Computed values

When W2HgZn3O8 (P1) is calculated with DFT (r2SCAN), the longest Hg bond length in the first coordination shell is 2.431 Å.
When HgZnO2 (C2/c) (under biaxial strain of -4.5% in the (001) plane) is calculated with DFT (r2SCAN), the longest Hg bond length in the first coordination shell is 2.011 Å.